formula	space group	system	functional	remark	result
monoclinic Ag₂SiSe₃	P2₁/c	Al atom occupying a Si lattice site, at the defect's most favorable μ limit	r²SCAN with HSE06 band edges	-	defect formation energy ΔHD,q (q = 0, EF = EV) 0.84 eV; defect formation energy ΔHD,q (q = -1, EF = EV) 0.97 eV
CuPt-ordered In2AsP	R3m	Tm on In's site, site 3a at 0 0 0.5, in the growth that favours it most	r²SCAN+rVV10 with HSE06 band edges	-	defect formation energy ΔHD,q (q = 0, EF = EV) 1.65 eV
HgZn2Se3	Cc	Se on Hg's site, in the growth that favours it most	r²SCAN+rVV10 with HSE06 band edges	further charges may be stable	defect formation energy ΔHD,q (q = +2, EF = EV) 1.17 eV; defect formation energy ΔHD,q (q = +1, EF = EV) 1.24 eV; defect formation energy ΔHD,q (q = 0, EF = EV) 1.63 eV; defect formation energy ΔHD,q (q = -1, EF = EV) 3.05 eV; defect formation energy ΔHD,q (q = -2, EF = EV) 4.37 eV
sillimanite (Al₂SiO₅)	-	Si interstitial, at the defect's most favorable μ limit	r²SCAN with HSE06 band edges	-	defect formation energy ΔHD,q (q = -3, EF = EV) 25.57 eV; defect formation energy ΔHD,q (q = -4, EF = EV) 32.55 eV
rhombohedral BaZrO₃	R-3c	Zr interstitial, at the defect's most favorable μ limit	r²SCAN with HSE06 band edges	-	defect formation energy ΔHD,q (q = -2, EF = EV) 15.90 eV
tetragonal BaAgSF	P4/nmm	F-on-S antisite, at the defect's most favorable μ limit	r²SCAN with HSE06 band edges	further charges may be stable	defect formation energy ΔHD,q (q = 0, EF = EV) 1.96 eV; defect formation energy ΔHD,q (q = -1, EF = EV) 3.32 eV
monoclinic Y₂(CN₂)₃	C2/m	S atom occupying a N lattice site, Wyckoff 4i, x = 0.01, y = 0, z = 0.24, at equilibrium with the decomposition phases	r²SCAN with HSE06 band edges	-	defect formation energy ΔHD,q (q = +1, EF = EV) 1.49 eV; defect formation energy ΔHD,q (q = 0, EF = EV) 4.19 eV; defect formation energy ΔHD,q (q = -1, EF = EV) 6.21 eV
Ba4Zr3O10	I4/mmm	N on O's site, site 4c at 0 0.5 0, in the growth that favours it most	r²SCAN with HSE06 band edges	further charges may be stable	defect formation energy ΔHD,q (q = +3, EF = EV) -2.51 eV; defect formation energy ΔHD,q (q = 0, EF = EV) 1.88 eV; defect formation energy ΔHD,q (q = -1, EF = EV) 3.86 eV
cubic Lu₂O₃	Ia-3	Zr atom occupying a Lu lattice site, 8a site, fractional coordinates 0, 0, 0, growth limit where the defect forms most readily	r²SCAN with HSE06 band edges	further charges may be stable	defect formation energy ΔHD,q (q = +1, EF = EV) -4.16 eV; defect formation energy ΔHD,q (q = 0, EF = EV) 0.22 eV; defect formation energy ΔHD,q (q = -1, EF = EV) 5.93 eV
tetragonal Y₂Mo₃O₁₂	P-42₁m	H interstitial, at the defect's most favorable μ limit	r²SCAN with HSE06 band edges	further charges may be stable	defect formation energy ΔHD,q (q = +1, EF = EV) -2.38 eV; defect formation energy ΔHD,q (q = 0, EF = EV) 0.93 eV; defect formation energy ΔHD,q (q = -1, EF = EV) 6.48 eV
orthorhombic Sr₂SnO₄	Cmce	Li atom occupying a Sr lattice site, at the defect's most favorable μ limit	r²SCAN with HSE06 band edges	-	defect formation energy ΔHD,q (q = +1, EF = EV) 1.95 eV; defect formation energy ΔHD,q (q = 0, EF = EV) 2.24 eV; defect formation energy ΔHD,q (q = -1, EF = EV) 3.41 eV
monoclinic MgBe₂Te₃	Cc	Mg interstitial, at the defect's most favorable μ limit	r²SCAN+rVV10 with HSE06 band edges	-	defect formation energy ΔHD,q (q = +2, EF = EV) -0.06 eV; defect formation energy ΔHD,q (q = +1, EF = EV) 1.94 eV
cassiterite (SnO₂)	-	Cd atom occupying a Sn lattice site, at the defect's most favorable μ limit	r²SCAN with HSE06 band edges	-	defect formation energy ΔHD,q (q = -2, EF = EV) 7.18 eV
orthorhombic WO₂Cl₂	Pmc2₁	H interstitial, at the defect's most favorable μ limit	r²SCAN+rVV10 with HSE06 band edges	further charges may be stable	defect formation energy ΔHD,q (q = +1, EF = EV) -1.74 eV; defect formation energy ΔHD,q (q = 0, EF = EV) 0.47 eV
tetragonal CuZn₂AlSe₄	I-42m	missing Cu atom, at the defect's most favorable μ limit	r²SCAN with HSE06 band edges	-	defect formation energy ΔHD,q (q = 0, EF = EV) 0.88 eV; defect formation energy ΔHD,q (q = -1, EF = EV) 0.99 eV
MgP2O6	C2/c	Sm on Mg's site, site 4e at 0 0.55 0.25, in the growth that favours it most	r²SCAN with HSE06 band edges	further charges may be stable	defect formation energy ΔHD,q (q = +1, EF = EV) -2.43 eV